Calculated properties

Formula & Space group & experimental value & Method & Result \\
\hline
Ir1 Sr4 & Fdd2 & - & r2SCAN & formation energy relative to the convex hull 32 meV/atom; cohesion energy 3.02 eV per atom; DOS at the Fermi level 0.64 per eV per atom; γ$_{band}$ 7.60 mJ/(mol K²); crystallographic density D$_{x}$ 4.04 g/cm³; formation energy per atom including spin-orbit coupling -0.132 eV per atom \\
B4 Co4 Sc1 & P4$_{2}$/nmc & - & r2SCAN & formation energy relative to the convex hull 3 meV/atom; cohesion energy 5.74 eV per atom; DOS at the Fermi level 0.32 per eV per atom; γ$_{band}$ 6.75 mJ/(mol K²); crystallographic density D$_{x}$ 6.54 g/cm³ \\
Zr12In3Al & P4/mmm & - & r2SCAN & formation energy relative to the convex hull 1 meV/atom; cohesion energy 5.24 eV per atom; DOS at the Fermi level 0.70 per eV per atom; γ$_{band}$ 26.2 mJ/(mol K²); crystallographic density D$_{x}$ 6.94 g/cm³ \\
YCuPO & P4/nmm & - & r2SCAN & formation energy relative to the convex hull 49 meV/atom; cohesion energy 5.50 eV per atom; DOS at the Fermi level 0.34 per eV per atom; γ$_{band}$ 3.20 mJ/(mol K²); crystallographic density D$_{x}$ 5.42 g/cm³ \\
Au1 Ba6 Br2 I3 & C2/m & - & r2SCAN+rVV10 & formation energy relative to the convex hull 36 meV/atom; cohesion energy 3.59 eV per atom; DOS at the Fermi level 0.57 per eV per atom; γ$_{band}$ 16.2 mJ/(mol K²); crystallographic density D$_{x}$ 5.47 g/cm³; formation energy per atom including spin-orbit coupling -1.548 eV per atom \\
Pt3 Si4 Ti2 & Cmce & - & r2SCAN & formation energy relative to the convex hull 149 meV/atom; cohesion energy 5.73 eV per atom; DOS at the Fermi level 0.44 per eV per atom; γ$_{band}$ 9.36 mJ/(mol K²); crystallographic density D$_{x}$ 9.90 g/cm³; formation energy per atom including spin-orbit coupling -0.708 eV per atom \\
PtGeTe4 & C2/m & - & r2SCAN+rVV10 & formation energy relative to the convex hull 53 meV/atom; cohesion energy 3.57 eV per atom; DOS at the Fermi level 0.35 per eV per atom; γ$_{band}$ 4.92 mJ/(mol K²); crystallographic density D$_{x}$ 8.26 g/cm³; formation energy per atom including spin-orbit coupling -0.191 eV per atom \\
Ge1 Ni6 Pt5 & Immm & - & r2SCAN & formation energy relative to the convex hull 37 meV/atom; cohesion energy 5.16 eV per atom; DOS at the Fermi level 1.11 per eV per atom; γ$_{band}$ 31.4 mJ/(mol K²); crystallographic density D$_{x}$ 14.94 g/cm³; formation energy per atom including spin-orbit coupling -0.141 eV per atom \\
Cu3 Hf1 & Pmmn & - & r2SCAN & formation energy relative to the convex hull 35 meV/atom; cohesion energy 4.65 eV per atom; DOS at the Fermi level 0.49 per eV per atom; γ$_{band}$ 4.64 mJ/(mol K²); crystallographic density D$_{x}$ 11.05 g/cm³; formation energy per atom including spin-orbit coupling -0.138 eV per atom \\
B1 C2 Ti4 & Cmcm & - & r2SCAN & formation energy relative to the convex hull 86 meV/atom; cohesion energy 6.55 eV per atom; DOS at the Fermi level 0.53 per eV per atom; γ$_{band}$ 8.75 mJ/(mol K²); crystallographic density D$_{x}$ 4.64 g/cm³ \\
In1 Pd2 Zr3 & P4/mmm & - & r2SCAN & formation energy relative to the convex hull 91 meV/atom; cohesion energy 5.14 eV per atom; DOS at the Fermi level 0.79 per eV per atom; γ$_{band}$ 11.10 mJ/(mol K²); crystallographic density D$_{x}$ 8.43 g/cm³ \\
TiTeSe & P21/m & TiTeSe (CdI2 type, P-3m1): density 5.79 g/cm³ (X-ray diffraction) & r2SCAN+rVV10 & formation energy relative to the convex hull 12 meV/atom; cohesion energy 4.44 eV per atom; DOS at the Fermi level 0.28 per eV per atom; γ$_{band}$ 1.95 mJ/(mol K²); crystallographic density D$_{x}$ 5.60 g/cm³; formation energy per atom including spin-orbit coupling -1.062 eV per atom \\
Cu5 Ge1 Pd6 & Immm & - & r2SCAN & formation energy relative to the convex hull 0.0 meV/atom; cohesion energy 4.25 eV per atom; DOS at the Fermi level 0.23 per eV per atom; γ$_{band}$ 6.5 mJ/(mol K²); crystallographic density D$_{x}$ 10.64 g/cm³ \\
Pd1 Pt4 Sr1 & P$\bar{6}$m2 & - & r2SCAN & formation energy relative to the convex hull 0.0 meV/atom; cohesion energy 5.36 eV per atom; DOS at the Fermi level 0.58 per eV per atom; γ$_{band}$ 8.16 mJ/(mol K²); crystallographic density D$_{x}$ 14.51 g/cm³; formation energy per atom including spin-orbit coupling -0.569 eV per atom \\
Ca3Co3N5 & P-1 & - & r2SCAN & formation energy relative to the convex hull 56 meV/atom; cohesion energy 4.56 eV per atom; DOS at the Fermi level 0.20 per eV per atom; γ$_{band}$ 5.2 mJ/(mol K²); crystallographic density D$_{x}$ 4.33 g/cm³ \\
La2AgSb4 & P-4m2 & - & r2SCAN+rVV10 & formation energy relative to the convex hull 71 meV/atom; cohesion energy 4.13 eV per atom; DOS at the Fermi level 0.45 per eV per atom; γ$_{band}$ 7.42 mJ/(mol K²); crystallographic density D$_{x}$ 7.16 g/cm³; formation energy per atom including spin-orbit coupling -0.875 eV per atom \\
Al2 La1 Rh2 & I4/mmm & - & r2SCAN & formation energy relative to the convex hull 85 meV/atom; cohesion energy 5.30 eV per atom; DOS at the Fermi level 0.52 per eV per atom; γ$_{band}$ 6.10 mJ/(mol K²); crystallographic density D$_{x}$ 7.04 g/cm³ \\
NbIrZn & Cmcm & - & r2SCAN & formation energy relative to the convex hull 0.0 meV/atom; cohesion energy 5.49 eV per atom; DOS at the Fermi level 0.46 per eV per atom; γ$_{band}$ 3.27 mJ/(mol K²); crystallographic density D$_{x}$ 12.33 g/cm³; formation energy per atom including spin-orbit coupling -0.484 eV per atom \\
SrCuAs & P-6m2 & - & r2SCAN & formation energy relative to the convex hull 27 meV/atom; cohesion energy 3.77 eV per atom; DOS at the Fermi level 0.16 per eV per atom; γ$_{band}$ 1.14 mJ/(mol K²); crystallographic density D$_{x}$ 5.58 g/cm³ \\
Bi1 Mn6 O12 P1 & F$\bar{4}$3m & - & r2SCAN+U & formation energy relative to the convex hull 27 meV/atom; DOS at the Fermi level 0.24 per eV per atom; γ$_{band}$ 11.4 mJ/(mol K²); crystallographic density D$_{x}$ 5.53 g/cm³; formation energy per atom including spin-orbit coupling -2.046 eV per atom \\
eta-TiNi$_{3}$ & - & - & r2SCAN & formation energy relative to the convex hull 0.0 meV/atom; cohesion energy 5.13 eV per atom; DOS at the Fermi level 0.17 per eV per atom; γ$_{band}$ 1.60 mJ/(mol K²); crystallographic density D$_{x}$ 8.17 g/cm³ \\
Al3 Pd1 Zr2 & R$\bar{3}$m & - & r2SCAN & formation energy relative to the convex hull 0.0 meV/atom; cohesion energy 5.13 eV per atom; DOS at the Fermi level 0.51 per eV per atom; γ$_{band}$ 7.26 mJ/(mol K²); crystallographic density D$_{x}$ 5.89 g/cm³ \\
Ca2 Ni1 O6 V1 & P2$_{1}$/m & - & r2SCAN+U & formation energy relative to the convex hull 102 meV/atom; DOS at the Fermi level 0.15 per eV per atom; γ$_{band}$ 3.6 mJ/(mol K²); crystallographic density D$_{x}$ 4.49 g/cm³ \\
Ag1 Cu3 Ti8 & P4/mmm & - & r2SCAN & formation energy relative to the convex hull 0.0 meV/atom; cohesion energy 4.43 eV per atom; DOS at the Fermi level 0.49 per eV per atom; γ$_{band}$ 13.8 mJ/(mol K²); crystallographic density D$_{x}$ 6.02 g/cm³ \\
ZrNiAl5 & P4/mmm & - & r2SCAN & formation energy relative to the convex hull 21 meV/atom; cohesion energy 4.55 eV per atom; DOS at the Fermi level 0.31 per eV per atom; γ$_{band}$ 5.18 mJ/(mol K²); crystallographic density D$_{x}$ 4.20 g/cm³ \\
Al1 Au2 Te3 & Cc & - & r2SCAN+rVV10 & formation energy relative to the convex hull 86 meV/atom; cohesion energy 3.32 eV per atom; DOS at the Fermi level 0.42 per eV per atom; γ$_{band}$ 5.94 mJ/(mol K²); crystallographic density D$_{x}$ 7.52 g/cm³; formation energy per atom including spin-orbit coupling -0.164 eV per atom \\
Cu1 Sb1 & Cmcm & - & r2SCAN & formation energy relative to the convex hull 72 meV/atom; cohesion energy 3.15 eV per atom; DOS at the Fermi level 0.32 per eV per atom; γ$_{band}$ 1.52 mJ/(mol K²); crystallographic density D$_{x}$ 7.33 g/cm³; formation energy per atom including spin-orbit coupling 0.074 eV per atom \\
Cr3 Ni1 S6 & R$\bar{3}$ & - & r2SCAN & formation energy relative to the convex hull 50 meV/atom; cohesion energy 4.14 eV per atom; DOS at the Fermi level 0.43 per eV per atom; γ$_{band}$ 10.2 mJ/(mol K²); crystallographic density D$_{x}$ 4.01 g/cm³ \\
Y3GeS2 & Immm & - & r2SCAN & formation energy relative to the convex hull 0.0 meV/atom; cohesion energy 5.64 eV per atom; DOS at the Fermi level 0.26 per eV per atom; γ$_{band}$ 3.66 mJ/(mol K²); crystallographic density D$_{x}$ 4.91 g/cm³ \\
Ag4 Pd7 Pt1 & P$\bar{1}$ & - & r2SCAN & formation energy relative to the convex hull 29 meV/atom; cohesion energy 3.85 eV per atom; DOS at the Fermi level 0.95 per eV per atom; γ$_{band}$ 26.8 mJ/(mol K²); crystallographic density D$_{x}$ 12.11 g/cm³; formation energy per atom including spin-orbit coupling -0.034 eV per atom \\
La5CoAg2 & Pbam & - & r2SCAN & formation energy relative to the convex hull 23 meV/atom; cohesion energy 3.90 eV per atom; DOS at the Fermi level 1.14 per eV per atom; γ$_{band}$ 21.52 mJ/(mol K²); crystallographic density D$_{x}$ 6.69 g/cm³ \\
In4 Mg1 Pt2 & R$\bar{3}$m & - & r2SCAN & formation energy relative to the convex hull 61 meV/atom; cohesion energy 3.76 eV per atom; DOS at the Fermi level 0.39 per eV per atom; γ$_{band}$ 6.51 mJ/(mol K²); crystallographic density D$_{x}$ 9.07 g/cm³; formation energy per atom including spin-orbit coupling -0.503 eV per atom \\